Computed values

SbN9 (No. 148), at p = 8 GPa by r²SCAN+rVV10 -> computed lowest direct band-gap energy E_dir 2.227 eV
film of MoB2(10-11) on Mo5Si3(110) by r²SCAN+rVV10 -> ideal work of separation (W_sep) 5.21 J/m², shortest interatomic distance across the interface 2.12 Å, work function of the film minus that of the substrate 0.68 eV
B19 TiAu (Pmma), (001) surface, ending in Au over Ti by DFT-r2SCAN -> average surface stress (fxx + fyy)/2 (positive in tension) 0.0 N/m
Y2PdAu3 (Pmm2) by DFT-r2SCAN -> imaginary part of the dielectric constant due to interband transitions at 3 eV 9.7, imaginary part of the dielectric constant due to interband transitions at 5 eV 7.1